compound; symmetry; functional; remark; result
InCuGa2O4; P-6m2; MACE-MPA-0+D3(BJ) (machine-learned potential); -; cell volume (Z = 1) 97.07 Å³
Cu12Pt3Ni; Im-3m, no. 229; PET-OMat-S (machine-learned potential); -; "cell volume 401.1 Å³; number of formula units Z 2; volume per atom 12.54 Å³"
Na2BaMn6O14; C2; PBE+U; -; "cell volume 615.5 Å³; number of formula units Z 2"
AlYF6; Fm-3m, no. 225; HSE06 hybrid DFT; -; cell volume (32 atoms) 503.1 Å³
Al2SrB2O7; R32, no. 155; MACE-MPA-0 (machine-learned potential); -; "cell volume (hexagonal axes, 36 atoms) 515.4 Å³; volume per atom 14.32 Å³"
GaRu2Sc3; P4/mmm, no. 123; DFT (PBEsol); -; "cell volume (Z = 1) 100.2 Å³; volume per atom 16.70 Å³"
rock-salt germanium carbide; -; PBEsol+D3(BJ); -; "cell volume 80.11 Å³; number of atoms in the cell 8"
NaGeP; P3m1; PET-MAD-S 1.6+D3(BJ) (machine-learned potential); -; cell volume (Z = 1) 62.77 Å³
SnN; P-62m; r2SCAN+rVV10; -; "cell volume (6 atoms) 85.02 Å³; volume per atom 14.17 Å³"
HgAg2SiS3Te; Cm, no. 8; r2SCAN meta-GGA; -; "cell volume (Z = 2) 388.4 Å³; volume per atom 24.28 Å³"
NiFeMn; Cm, no. 8; PET-OMat-S (machine-learned potential); -; cell volume (Z = 2) 64.13 Å³
GaBiSe2Te; R3m, no. 160; PBE+D3(BJ); -; "cell volume (hexagonal axes) 398.3 Å³; number of atoms in the cell 15"
Si4CSnGe2; Cm; GFN1-xTB (tight binding); doubtful: it relaxed to a cell whose proportions differ from the given one's by over 8%; "cell volume (Z = 2) 309.1 Å³; volume per atom 19.32 Å³"
Ti3NbC4; Pmmm, no. 47; vdW-DF2; -; cell volume (Z = 1) 88.15 Å³
ZnInPS; R3m; HSE06 hybrid DFT; -; "cell volume (hexagonal axes, Z = 3) 277.3 Å³; volume per atom 23.11 Å³"
FeCs3O4; Pba2, no. 32; r2SCAN+U; -; cell volume (Z = 2) 689.8 Å³